Simulation summary

Formula; Space group; System; Theory; Remark; Result
Ho3GaO6; Cmc21; (110) surface, slab: large; the study of adsorption in HSE06 (starting from r2SCAN's structures); at this coverage; ΔE_H* (HSE06) 1.123 eV
Ag5Au2Al(041) slab; Pbam; -; the study of adsorption in HSE06 (starting from r2SCAN's structures); -; "ΔE_H* (HSE06) -0.02 eV; ΔE_Cl* (HSE06) -1.05 eV; difference in adsorption energies (H minus Cl) at the HSE06 level 1.03 eV"
LaCu4; I-4m2; (112) surface; the study of adsorption in HSE06 (starting from r2SCAN's structures); -; ΔE_H* (HSE06) -0.834 eV